CaAg$_2$F$_4$ (calcium silver fluoride) [Cmmm, orthorhombic] by r2SCAN + SOC → SOC-induced valence-band spin splitting 0.00 meV, valence-band spin-splitting coefficient α 0.00 eV Å, conduction band spin-splitting energy 0.00 meV, spin-splitting coefficient α for conduction electrons 0.00 eV Å
LaAlO$_3$ (lanthanum aluminum oxide) [P$\bar{1}$, triclinic] by r2SCAN + SOC → SOC-induced valence-band spin splitting 0.00 meV, valence-band spin-splitting coefficient α 0.00 eV Å, conduction band spin-splitting energy 0.00 meV, spin-splitting coefficient α for conduction electrons 0.00 eV Å